DFT results

formula & space group & functional & result \\
\hline
Ac2Ir5B4 & Fmmm & r2SCAN & ρλ along the worst axis 66.3 ×10⁻¹⁶ Ω m² \\
LaRhC2 & Cc & r2SCAN & ρλ along the worst axis 662 ×10⁻¹⁶ Ω m² \\
VCr₄Al & P4/mmm & r2SCAN & ρλ along the worst axis 35.5 ×10⁻¹⁶ Ω m²; spin polarization P of the electric current -1 % \\
BiPuO₄ & I4₁/amd & r²SCAN+U & ρλ along the worst axis 84.1 ×10⁻¹⁶ Ω m²; spin polarization P of the electric current 48 % \\
C14 Laves phase ScRe₂ & - & r2SCAN & ρλ along the worst axis 14.0 ×10⁻¹⁶ Ω m² \\
Ag₃ThBr₂Cl₆ & C2/m & r²SCAN+rVV10 & ρλ along the worst axis 72.7 ×10⁻¹⁶ Ω m² \\
MnRhGe & Ima2 & r2SCAN & ρλ along the worst axis 46.7 ×10⁻¹⁶ Ω m²; spin polarization P of the electric current 26 % \\
Ta₁₃W₃ & Amm2 & r2SCAN & ρλ along the worst axis 6.02 ×10⁻¹⁶ Ω m² \\